First-principles data

r²SCAN gives Fe7Al2 (P-3m1) an E_above_hull of 9 meV atom⁻¹, a crystal binding energy relative to isolated atoms of 4.59 eV per atom, an electronic density of states at the Fermi level N(EF) of 0.54 per eV per atom, a bare electronic specific heat coefficient γ of 11.43 mJ/(mol K²) and a density of 6.81 g/cm³.
r²SCAN gives LaZnSn (P-6m2) an E_above_hull of 28 meV atom⁻¹, a crystal binding energy relative to isolated atoms of 3.63 eV per atom, an electronic density of states at the Fermi level N(EF) of 0.62 per eV per atom, a bare electronic specific heat coefficient γ of 4.38 mJ/(mol K²), a density of 6.78 g/cm³ and a DFT+SOC formation energy of -0.744 eV per atom.
r²SCAN gives Sr2Pd2Ga (Fdd2) an E_above_hull of 0.0 meV atom⁻¹, a crystal binding energy relative to isolated atoms of 3.64 eV per atom, an electronic density of states at the Fermi level N(EF) of 0.52 per eV per atom, a bare electronic specific heat coefficient γ of 6.15 mJ/(mol K²) and a density of 6.26 g/cm³.
r²SCAN gives La6RuZn5 (Immm) an E_above_hull of 30 meV atom⁻¹, a crystal binding energy relative to isolated atoms of 3.42 eV per atom, an electronic density of states at the Fermi level N(EF) of 0.75 per eV per atom, a bare electronic specific heat coefficient γ of 21.1 mJ/(mol K²) and a density of 6.80 g/cm³.
r²SCAN gives Ca4IrCu (C2/c) an E_above_hull of 39 meV atom⁻¹, a crystal binding energy relative to isolated atoms of 3.44 eV per atom, an electronic density of states at the Fermi level N(EF) of 0.51 per eV per atom, a bare electronic specific heat coefficient γ of 7.20 mJ/(mol K²), a density of 4.13 g/cm³ and a DFT+SOC formation energy of -0.200 eV per atom.
r2SCAN+rVV10 gives Y8C3N (R-3m) an E_above_hull of 12 meV atom⁻¹, a crystal binding energy relative to isolated atoms of 5.87 eV per atom, an electronic density of states at the Fermi level N(EF) of 0.49 per eV per atom, a bare electronic specific heat coefficient γ of 13.8 mJ/(mol K²) and a density of 4.72 g/cm³.
r²SCAN predicts that ScNbB3 (Cmcm) has an E_above_hull of 26 meV atom⁻¹, a crystal binding energy relative to isolated atoms of 6.67 eV per atom, an electronic density of states at the Fermi level N(EF) of 0.29 per eV per atom, a bare electronic specific heat coefficient γ of 3.40 mJ/(mol K²) and a density of 5.38 g/cm³.
r²SCAN predicts that MnPd3Pt2 (Cmmm) has an E_above_hull of 8 meV atom⁻¹, a crystal binding energy relative to isolated atoms of 4.79 eV per atom, an electronic density of states at the Fermi level N(EF) of 0.90 per eV per atom, a bare electronic specific heat coefficient γ of 12.66 mJ/(mol K²), a density of 14.18 g/cm³ and a DFT+SOC formation energy of -0.304 eV per atom.
r²SCAN predicts that CuAg9Au2 (P-1) has an E_above_hull of 38 meV atom⁻¹, a crystal binding energy relative to isolated atoms of 3.05 eV per atom, an electronic density of states at the Fermi level N(EF) of 0.26 per eV per atom, a bare electronic specific heat coefficient γ of 7.2 mJ/(mol K²), a density of 11.71 g/cm³ and a DFT+SOC formation energy of -0.003 eV per atom.
r2SCAN+rVV10 predicts that ZnIn5Te8 (C2) has an E_above_hull of 52 meV atom⁻¹, a crystal binding energy relative to isolated atoms of 2.89 eV per atom, an electronic density of states at the Fermi level N(EF) of 0.40 per eV per atom, a bare electronic specific heat coefficient γ of 13.0 mJ/(mol K²), a density of 5.64 g/cm³ and a DFT+SOC formation energy of -0.393 eV per atom.
r²SCAN gives Y3Ni2Al6 (Im-3m) an E_above_hull of 103 meV atom⁻¹, a crystal binding energy relative to isolated atoms of 4.48 eV per atom, an electronic density of states at the Fermi level N(EF) of 0.28 per eV per atom, a bare electronic specific heat coefficient γ of 7.2 mJ/(mol K²) and a density of 4.53 g/cm³.
r²SCAN predicts that Ba7Pd2In2 (Cmmm) has an E_above_hull of 79 meV atom⁻¹, a crystal binding energy relative to isolated atoms of 2.88 eV per atom, an electronic density of states at the Fermi level N(EF) of 0.90 per eV per atom, a bare electronic specific heat coefficient γ of 23.3 mJ/(mol K²) and a density of 5.00 g/cm³.